First-principles data

LiSrP (No. 194) by a fit to the RPA's screening (on r²SCAN's bands) → inverse range of the screening 1.19 Å⁻¹
ordered Sn₀.₅Ge₀.₅S (No. 31) by a fit to the RPA's screening (on r²SCAN's bands) → inverse range of the screening 1.24 Å⁻¹